monoclinic LaMg3In2 (space group C2/m) / r2SCAN / stiffness coefficient c44 28.0 GPa / stiffness coefficient c55 12.4 GPa / stiffness coefficient c66 38.2 GPa / stiffness coefficient c15 0.8 GPa / stiffness coefficient c25 3.3 GPa / stiffness coefficient c35 8.8 GPa
MnV2Se4 (space group C2/m) / r2SCAN / stiffness coefficient c46 -2.5 GPa
CaMgNi2In4 (space group Amm2) / r2SCAN / stiffness coefficient c44 30.0 GPa / stiffness coefficient c55 35.7 GPa / stiffness coefficient c66 54.5 GPa
HfTa2Se4S2 (space group Pm) / r2SCAN+rVV10 / stiffness coefficient c44 8.0 GPa / stiffness coefficient c55 7.9 GPa / stiffness coefficient c66 55.6 GPa / stiffness coefficient c15 -0.6 GPa / stiffness coefficient c25 0.6 GPa / stiffness coefficient c35 -0.1 GPa
monoclinic Zr2CN (space group C2/c) / r2SCAN / stiffness coefficient c44 171 GPa / stiffness coefficient c55 170 GPa / stiffness coefficient c66 202 GPa / stiffness coefficient c15 -1.3 GPa / stiffness coefficient c25 0.0 GPa / stiffness coefficient c35 -1.5 GPa
orthorhombic HfZn3 (space group Cmcm) / r2SCAN / stiffness coefficient c44 41.3 GPa / stiffness coefficient c55 66.7 GPa / stiffness coefficient c66 36.3 GPa
triclinic WSe6ICl6 (space group P-1) / r2SCAN+U+rVV10 / stiffness coefficient c24 1.5 GPa / stiffness coefficient c25 1.7 GPa / stiffness coefficient c26 3.0 GPa / stiffness coefficient c34 1.1 GPa / stiffness coefficient c35 -1.8 GPa / stiffness coefficient c36 1.9 GPa
tetragonal ScCrRh2 (space group P4/mmm) / r2SCAN / stiffness coefficient c11 253 GPa / stiffness coefficient c12 86.5 GPa / stiffness coefficient c13 155 GPa / stiffness coefficient c33 180 GPa / stiffness coefficient c44 88.8 GPa / stiffness coefficient c66 45.1 GPa
orthorhombic VB4O7 (space group Cmcm) / r2SCAN+U / stiffness coefficient c44 151 GPa / stiffness coefficient c55 179 GPa / stiffness coefficient c66 97.4 GPa
triclinic CrZrO4 (space group P1) / r2SCAN+U / stiffness coefficient c44 90.3 GPa / stiffness coefficient c55 62.5 GPa / stiffness coefficient c66 110 GPa / stiffness coefficient c14 0.9 GPa / stiffness coefficient c15 4.9 GPa / stiffness coefficient c16 1.1 GPa
CsTm(SeO3)Cl2 (space group P21/c) / r2SCAN / stiffness coefficient c46 -2.3 GPa
cubic PrRh3C (space group Pm-3m) / r2SCAN / stiffness coefficient c11 284 GPa / stiffness coefficient c12 156 GPa / stiffness coefficient c44 70.5 GPa
rhombohedral Zr6InC (space group R-3) / r2SCAN / stiffness coefficient c11 171 GPa / stiffness coefficient c12 73.9 GPa / stiffness coefficient c13 69.5 GPa / stiffness coefficient c33 190 GPa / stiffness coefficient c44 45.6 GPa / stiffness coefficient c14 7.5 GPa
tetragonal Y2Sc4Sn3O2 (space group I4/mmm) / r2SCAN / stiffness coefficient c11 157 GPa / stiffness coefficient c12 74.2 GPa / stiffness coefficient c13 42.4 GPa / stiffness coefficient c33 160 GPa / stiffness coefficient c44 48.2 GPa / stiffness coefficient c66 83.1 GPa
Mn3Rh3Pt2 (space group Cmmm) / r2SCAN / stiffness coefficient c44 133 GPa / stiffness coefficient c55 127 GPa / stiffness coefficient c66 131 GPa
C8H10CdClN5O2S2 (space group P21) / r2SCAN+rVV10 / stiffness coefficient c44 11.2 GPa / stiffness coefficient c55 8.5 GPa / stiffness coefficient c66 14.9 GPa / stiffness coefficient c15 -0.9 GPa / stiffness coefficient c25 -3.7 GPa / stiffness coefficient c35 0.5 GPa
Nb2IrS6 (space group C2/m) / r2SCAN+rVV10 / stiffness coefficient c46 8.6 GPa
Ca2BiMnO6 (space group Cmc21) / r2SCAN+U / stiffness coefficient c44 36.6 GPa / stiffness coefficient c55 33.2 GPa / stiffness coefficient c66 15.3 GPa
monoclinic BaLaAlS4 (space group P21/m) / r2SCAN+rVV10 (remark: elastically unstable) / stiffness coefficient c11 85.7 GPa / stiffness coefficient c12 22.3 GPa / stiffness coefficient c13 33.4 GPa / stiffness coefficient c22 77.7 GPa / stiffness coefficient c23 19.2 GPa / stiffness coefficient c33 99.9 GPa
orthorhombic Y2Cu2Al (space group Immm) / r2SCAN / stiffness coefficient c44 27.9 GPa / stiffness coefficient c55 29.9 GPa / stiffness coefficient c66 63.0 GPa
CaZnGe2O6 (space group C2/c) / r2SCAN / stiffness coefficient c44 49.7 GPa / stiffness coefficient c55 39.0 GPa / stiffness coefficient c66 48.9 GPa / stiffness coefficient c15 5.1 GPa / stiffness coefficient c25 10.5 GPa / stiffness coefficient c35 20.5 GPa
monoclinic Ag3Mg2RuO6 (space group C2/m) / r2SCAN (remark: elastically unstable) / stiffness coefficient c46 15.8 GPa
MgIr3Al2 (space group P4/mmm) / r2SCAN / stiffness coefficient c11 389 GPa / stiffness coefficient c12 137 GPa / stiffness coefficient c13 130 GPa / stiffness coefficient c33 336 GPa / stiffness coefficient c44 133 GPa / stiffness coefficient c66 134 GPa
triclinic C10H8N2O4Zn (space group P-1) / r2SCAN+rVV10 / stiffness coefficient c44 9.8 GPa / stiffness coefficient c55 11.2 GPa / stiffness coefficient c66 6.1 GPa / stiffness coefficient c14 0.0 GPa / stiffness coefficient c15 4.8 GPa / stiffness coefficient c16 -0.1 GPa
trigonal Mn3B7O13F boracite / r2SCAN+U / stiffness coefficient c11 282 GPa / stiffness coefficient c12 100 GPa / stiffness coefficient c13 78.6 GPa / stiffness coefficient c33 199 GPa / stiffness coefficient c44 82.8 GPa / stiffness coefficient c14 -11.0 GPa
orthorhombic Sr7Ca5 (space group Cmmm) / r2SCAN / stiffness coefficient c44 15.3 GPa / stiffness coefficient c55 14.5 GPa / stiffness coefficient c66 16.2 GPa
monoclinic TiV2O6 (space group C2/m) / r2SCAN+U / stiffness coefficient c11 185 GPa / stiffness coefficient c12 49.5 GPa / stiffness coefficient c13 152 GPa / stiffness coefficient c22 209 GPa / stiffness coefficient c23 105 GPa / stiffness coefficient c33 237 GPa
Sc3Au2Ga (space group P4/mmm) / r2SCAN / stiffness coefficient c11 135 GPa / stiffness coefficient c12 85.6 GPa / stiffness coefficient c13 88.2 GPa / stiffness coefficient c33 139 GPa / stiffness coefficient c44 56.7 GPa / stiffness coefficient c66 59.8 GPa
beta-Y5Mg24 / r2SCAN / stiffness coefficient c11 84.5 GPa / stiffness coefficient c12 20.0 GPa / stiffness coefficient c44 17.6 GPa
YBi2Cu2O4Te2 (space group I4/mmm) / r2SCAN+rVV10 / stiffness coefficient c11 146 GPa / stiffness coefficient c12 77.5 GPa / stiffness coefficient c13 38.0 GPa / stiffness coefficient c33 87.3 GPa / stiffness coefficient c44 33.8 GPa / stiffness coefficient c66 63.2 GPa
orthorhombic K7TaAs4 (space group Pmn21) / r2SCAN+rVV10 and r2SCAN / stiffness coefficient c44 14.0 GPa / stiffness coefficient c55 12.6 GPa / stiffness coefficient c66 0.8 GPa
C7H14BiNO2S2 (space group P21) / r2SCAN+rVV10 / stiffness coefficient c11 23.4 GPa / stiffness coefficient c12 8.3 GPa / stiffness coefficient c13 10.4 GPa / stiffness coefficient c22 25.6 GPa / stiffness coefficient c23 7.8 GPa / stiffness coefficient c33 22.7 GPa